DFT results

[r2SCAN with spin–orbit coupling] MnTaS4 (space group P2/m): theoretical limit of the magnetic energy product (BH)_max = 28 kJ/m³, spin-only saturation magnetization μ₀M_s = 0.37 T